First-principles data

compound	symmetry	functional	remark	net magnetic moment [μB/formula unit]
CeCo2Ge2	I4/mmm, no. 139	r2SCAN	doubtful	0.36
RbAcSn2O6	Cm, no. 8	r2SCAN	-	0.00
Lu2Zr3S9	R-3m, no. 166	r2SCAN+rVV10	-	0.00
Ag2MgGeTe4	I-4, no. 82	r2SCAN+rVV10	-	0.00